## ScVRh₄Ga₂ [No. 123]
r2SCAN meta-GGA results
unscreened plasma energy of free electrons: 3.01 eV
least unscreened plasma energy over polarisations: 2.93 eV
lowest plasmon: 14.49 eV
sunlight absorbed by an opaque piece: 48 %
daylight through a 10 nm film: 27 %
width of hyperbolic range: 0.00 eV

## CaMnFeGe₂ [No. 119]
r2SCAN meta-GGA results
formation energy: -0.38 eV/atom

## MgZrPd2Sb2 [I-42d]
r2SCAN meta-GGA results
hole Frohlich coupling: 0.113
hole polaron binding: 3.0 meV
hole polaron mass: 0.28 m_e
mean longitudinal polar phonon: 27 meV

## YMn₂BC [No. 8]
r2SCAN meta-GGA results
elastic constant (C44): 142 GPa
elastic constant (C55): 92.6 GPa
elastic constant (C66): 103 GPa
elastic constant (C15): 2.4 GPa
elastic constant (C25): 19.2 GPa
elastic constant (C35): -6.4 GPa

## MgMnFeS3 [P4/nmm]
r²SCAN+rVV10 results
density: 3.68 g/cm³
energy above competing phases: 49 meV/atom
cohesive energy: 4.30 eV/atom
states at Fermi level: 0.18 per eV per atom

## VCo [No. 221], lattice parameters set to VRu values
HSE06 hybrid DFT results
theoretical band gap: 0.00 eV

## LaAgMgFeO₆ [No. 7]
r²SCAN+U shifted to the HSE06 gap results
theoretical onset above band gap: 0.05 eV
onset of direct absorption at 10 per μm: 1.95 eV
direct absorption at 589 nm: 23 per μm
efficiency of an ideal solar cell 0.5 μm thick by direct absorption: 31.8 %

## KLaSe₂ [No. 166]
r²SCAN+rVV10 results
volume: 31.8 Å³/atom

## double perovskite Sr₂YTaO₆, n-type carriers
HSE06+SOC results
Seebeck coefficient at 900 K (doping 1e+18 per cm³): -719 μV/K
Seebeck coefficient at 900 K (doping 1e+19 per cm³): -522 μV/K
Seebeck coefficient at 900 K (doping 1e+20 per cm³): -331 μV/K
Seebeck coefficient at 900 K (doping 1e+21 per cm³): -166 μV/K

## KH7C3O3 [C2/m]
r²SCAN+rVV10 results
exfoliation energy: 12.4 meV/Å²
exfoliation energy: 12 meV/atom
layer ionisation energy: 5.04 eV
layer electron affinity: 0.64 eV

## Hf2TaRu [P4/mmm]
DFT (PBEsol) results
remark: without LO-TO splitting
highest zone-center phonon: 180 cm-1

## ScPSe [No. 62]
r2SCAN meta-GGA results
volume: 18.4 Å³/atom

## LiAgIn₂Se₄ [No. 82], biaxial ε_∥ = +2%, (100) plane
DFT (PBEsol) results
volume: 26.8 Å³/atom

## Ti₂TaP [No. 63]
r2SCAN meta-GGA results
theoretical band gap: 0.00 eV

## Li₃LaBi₂ [No. 164]
HSE06+SOC results
undoped carriers of each sign (300 K): 5.6e+19 per cm³
undoped carriers of each sign (600 K): 7.8e+19 per cm³
undoped carriers of each sign (900 K): 1.2e+20 per cm³

## Al₆WO₁₂(0001) surface [No. 148]
r2SCAN meta-GGA results
surface ionization energy: 9.39 eV

## IrSbS [No. 61], fluorine-on-sulfur substitution
r²SCAN with HSE06 band edges results
remark: further charges may be stable
unpaired electrons (charge +1): 0.00
unpaired electrons (charge 0): 1

## Rb₄Ce₃PrS₈ [No. 166]
r²SCAN+rVV10 results
formation energy: -2.13 eV/atom

## Rb₂MnS₂ [No. 72]
r²SCAN+rVV10 results
hole mass (along c): 3.3 m_e
hole mass (along b): 16 m_e
hole mass (along a): 24 m_e

## Rb₃NaPa₂Te₆ [No. 12]
r²SCAN+rVV10 shifted to the HSE06 gap results
refractive index at long wavelengths: 2.24
electronic permittivity: 5.01
refractive index at 589 nm: 2.36
birefringence at long wavelengths: 0.108
birefringence at 589 nm: 0.145
onset of direct absorption at 1 per μm: 2.92 eV

## CeCo3B2 [P6/mmm]
HSE06 hybrid DFT results
formation energy: -0.25 eV/atom

## KAuS₂ [No. 127]
r²SCAN+rVV10 results
field gradient Vzz (K): 0.89 ×10²¹ V/m²
field gradient's asymmetry (K): 0.00
quadrupole coupling size (K): 1.30 MHz
highest NQR line (K): 0.652 MHz
field gradient Vzz (S): -17.2 ×10²¹ V/m²
field gradient's asymmetry (S): 0.19

## Ca₈Pd [No. 225]
HSE06 hybrid DFT results
theoretical band gap: 0.00 eV

## HoB2C2 [P4/mbm]
r2SCAN meta-GGA results
absorption of a small sphere in water (400 to 700 nm): 25 μm²/μm³
absorption of a small sphere in water (700 to 1350 nm): 15 μm²/μm³

## YCrO4 [I41/a]
r²SCAN+U results
field gradient Vzz (Y): -1.53 ×10²¹ V/m²
field gradient's asymmetry (Y): 0.00
field gradient Vzz (Cr): -4.38 ×10²¹ V/m²
field gradient's asymmetry (Cr): 0.00
quadrupole coupling size (Cr): 15.9 MHz
highest NQR line (Cr): 7.95 MHz

## Mg₅PdIn₂ [No. 139]
r2SCAN meta-GGA results
reflectance (450 nm): 78 %
reflectance (550 nm): 80 %
reflectance (633 nm): 80 %
reflectance (650 nm): 80 %

## I41/amd Mo2N(001) on F-43m NbFeSb(100)
r²SCAN+rVV10 with HSE06 band edges results
remark: this method failed a lab check: a barrier's change between two metals on one substrate
electron barrier: 0.53 eV
hole barrier: 0.72 eV

## MgCd₅S₂Te₄ [No. 156]
HSE06 hybrid DFT results
lowest optical phonon at the zone centre (negative if imaginary): 20.88 cm⁻¹

## BaTl₈(301) surface [No. 139]
r²SCAN+rVV10 results
surface energy: 0.50 J/m2

## ScV(PO₄)₂ [No. 12]
r²SCAN+U results
shear modulus: 66.8 GPa
Young's modulus: 167 GPa
Poisson ratio: 0.25
density: 3.51 g/cm³
hydrostatic bulk modulus: 103 GPa
universal anisotropy index: 0.55

## Mg₃Pd₄In [No. 139]
r2SCAN meta-GGA results
wavelength (dip in reflectance): 400 nm
reflectance (dip in reflectance): 35 %

## Na₂ThAg₂Se₄ [No. 12]
r2SCAN meta-GGA results
hole mass (harmonic mean over directions): 0.592 m_e